DFT results

Q: What does DFT (r2SCAN) give for VCoNi6 in Amm2, no. 38?
A: The magnetic moment is 0.40 μB per atom.

Q: What does DFT (PBEsol) give for Lu3Pd2Ga9 (012) in Immm, no. 71?
A: The surface energy is 1.19 J/m².

Q: What does DFT (r2SCAN) give for FePt2 in C2/m?
A: The magnetic moment is 1.34 μB per atom.

Task: estimate the DFT (r2SCAN) result for Ca8CuSn2 in C2/m, no. 12.
Answer: colour CIELAB (L*) 75, colour CIELAB (a*) 2, colour CIELAB (b*) 1 and colour CIELAB (C*) 2

Task: estimate the r2SCAN+rVV10 result for BaCa3Pt in P-1, no. 2.
Answer: states at the Fermi level 0.69 per eV per atom

Task: estimate the r2SCAN+U result for Fe5Sb(PO4)6 in P1, no. 1.
Answer: magnetic moment 0.08 μB per atom

Q: What does DFT (r2SCAN) give for ZrGa3 in Pm-3m, no. 221?
A: The states at the Fermi level is 0.36 per eV per atom.

Task: estimate the PBE0 result for Sm2Ti2O5S2 in I4/mmm, no. 139 (remark: 4f levels left out).
Answer: calculated least direct gap 2.71 eV
Experiment gives it a band gap of 2.1 eV.